| Crystal | Symmetry | Functional | Result | lab value |
|---|---|---|---|---|
| Cu4AsTe3 | Cmm2 | DFT-r2SCAN | calculated density 6.57 g/cm3; E_coh per atom 3.16 eV atom⁻¹; density of states at the Fermi energy 0.317 per eV per atom | - |
| K4CdZnPb2 | C2/m | r2SCAN+rVV10 | calculated density 4.26 g/cm3; energy relative to competing phases 11 meV atom⁻¹; E_coh per atom 1.83 eV atom⁻¹ | - |
| TaNSe | P3m1 | r2SCAN+rVV10 | calculated density 8.59 g/cm3; E_coh per atom 6.26 eV atom⁻¹ | - |
| TcRuAl2 | P4/nmm | DFT-PBEsol | calculated density 7.72 g/cm3; density of states at the Fermi energy 0.36 per eV per atom | - |
| aluminum vanadate | I4_1md | r2SCAN+rVV10 | calculated density 4.26 g/cm3; energy relative to competing phases 65 meV atom⁻¹; E_coh per atom 6.17 eV atom⁻¹ | - |
| RbBa2TaO5 | I4/mcm | DFT-r2SCAN | calculated density 6.00 g/cm3; E_coh per atom 5.83 eV atom⁻¹ | - |
| TiRu3B | Pm-3m | DFT-r2SCAN | calculated density 9.18 g/cm3; E_coh per atom 6.29 eV atom⁻¹; density of states at the Fermi energy 0.41 per eV per atom | - |
| Cs2GeI4Br2 | Imm2 | r2SCAN+rVV10 | calculated density 4.75 g/cm3; energy relative to competing phases 34 meV atom⁻¹; E_coh per atom 2.65 eV atom⁻¹ | - |
| Ba3Pb4Te7 | R3 | r2SCAN+rVV10 | calculated density 6.65 g/cm3; energy relative to competing phases 30 meV atom⁻¹; E_coh per atom 3.77 eV atom⁻¹ | - |
| Zr4Os5Al | P4/mmm | DFT-PBE | calculated density 13.16 g/cm3; energy relative to competing phases 17 meV atom⁻¹; E_coh per atom 7.53 eV atom⁻¹; density of states at the Fermi energy 0.22 per eV per atom | - |
| MgAu2O6 | P-31m | r2SCAN+rVV10 | calculated density 7.96 g/cm3; energy relative to competing phases 239 meV atom⁻¹; E_coh per atom 3.51 eV atom⁻¹ | - |
| Zr3MoC4 | R-3m | DFT-r2SCAN | calculated density 7.06 g/cm3; energy relative to competing phases 59 meV atom⁻¹; E_coh per atom 7.38 eV atom⁻¹; density of states at the Fermi energy 0.26 per eV per atom | - |
| NaAg3HfTe4 | P-43m | r2SCAN+rVV10 | calculated density 6.00 g/cm3; energy relative to competing phases 42 meV atom⁻¹; E_coh per atom 3.56 eV atom⁻¹ | - |
| potassium hexafluorobromate | R-3m | DFT-r2SCAN | calculated density 3.20 g/cm3; E_coh per atom 2.49 eV atom⁻¹ | - |
| Hf3MoC4 | R-3m | DFT-r2SCAN | calculated density 11.88 g/cm3; energy relative to competing phases 55 meV atom⁻¹; E_coh per atom 7.70 eV atom⁻¹; density of states at the Fermi energy 0.22 per eV per atom | - |
| iodine heptafluoride | Pmn2_1 | r2SCAN+rVV10 | calculated density 3.93 g/cm3; E_coh per atom 2.43 eV atom⁻¹ | IF7 (I, orthorhombic, Aea2): density 3.62 g/cm³ (128 K) |